HSE06 hybrid DFT predicts that Tl4ScBr7 in C2/m has a computed bandgap of 3.09 eV. HSE06 + SOC gives holes in La3ONSe2 in C2/m a Seebeck coefficient S at T = 300 K and doping concentration 1e+18 cm⁻³ of 623 μV K⁻¹, a Seebeck coefficient S at T = 300 K and doping concentration 1e+19 cm⁻³ of 426 μV K⁻¹, a Seebeck coefficient S at T = 300 K and doping concentration 1e+20 cm⁻³ of 235 μV K⁻¹ and a Seebeck coefficient S at T = 300 K and doping concentration 1e+21 cm⁻³ of 83 μV K⁻¹. r2SCAN meta-GGA gives CoReN2 in P-6 a net magnetization of 0.00 Bohr magnetons per atom. r2SCAN meta-GGA gives an Al-on-Si substitution paired with a Hf-on-Si substitution in beta-Si3N4 a (1−/0) level relative to the valence band maximum of 0.25 eV. r2SCAN+rVV10 predicts that TiW (100) [bcc (100)] on top of Nb3Si (100) has a work per unit area to separate the interface into two free surfaces of 4.43 J m⁻², a d_min (film–substrate) of 2.47 Å and a work function difference (TiW minus Nb3Si) of 0.07 eV. PET-OMat-S (machine-learned potential) gives CoTe5 in P2/m (at 1 GPa) (remark: doubtful) a minimum optical phonon frequency ω_min at the Γ point (imaginary modes negative) of -48.78 cm-1. r2SCAN+U+rVV10 gives InCrSbF6 in P1 an elastic constant C24 of 4.2 GPa, an elastic constant C25 of -1.5 GPa, an elastic constant C26 of 0.3 GPa, an elastic constant C34 of 9.0 GPa, an elastic constant C35 of -1.3 GPa and an elastic constant C36 of 0.0 GPa. r2SCAN+rVV10 gives C16H21ClNRu in P-1 an energy separation ΔE to the next valence band of 0.51 eV. HSE06 + SOC gives holes in wurtzite InSb in P63mc a Seebeck coefficient S at T = 600 K and doping concentration 1e+18 cm⁻³ of -13 μV K⁻¹, a Seebeck coefficient S at T = 600 K and doping concentration 1e+19 cm⁻³ of 252 μV K⁻¹ and a Seebeck coefficient S at T = 600 K and doping concentration 1e+20 cm⁻³ of 128 μV K⁻¹. r2SCAN+rVV10 gives MoO3-II in P21/m (at 300 kelvin) a Λ_median of heat-carrying phonons of 17 nm, a κ-weighted median phonon speed of 3.3 km s⁻¹ and a thermal-conductivity-weighted median phonon lifetime of 5.7 ps. r2SCAN+rVV10 gives Hg2SnI2 in Cmmm an imaginary part of the interband dielectric function at 0.5 eV of 68, an imaginary part of the interband dielectric function at 0.75 eV of 9.2, an imaginary part of the interband dielectric function at 1 eV of 2.5, an imaginary part of the interband dielectric function at 1.25 eV of 0.94, an imaginary part of the interband dielectric function at 1.5 eV of 0.59 and an imaginary part of the interband dielectric function at 2 eV of 3.5. r2SCAN meta-GGA predicts that YNiCuZn in R3m (under uniaxial strain of -2% in the [11-20] direction) has a computed bandgap of 0.00 eV. r2SCAN meta-GGA predicts that a random alloy of Zr0.5Y0.5Si in Cmcm has a mean atomic volume of 19.5 Å³/atom. r2SCAN meta-GGA predicts that BaCu2Ga2 in I4/mmm has a formation energy from the elements of -0.27 eV/atom. r2SCAN+rVV10 gives Pd3Te4 in R-3m a minimum Pd–Te interatomic distance of 2.62 Å. r2SCAN+rVV10 predicts that C8H8Br2N2OSTe in P-1 has a m_e* (DOS) of 6.5 mₑ, a conduction-band effective DOS at 300 K of 4.2e+20 per cm³, a splitting between the lowest and second-lowest conduction bands of 0.28 eV, a valence-band hole effective mass of 1.4 mₑ, a valence band DOS mass of 2.5 mₑ and an effective density of states in the valence band at 300 K of 9.7e+19 per cm³.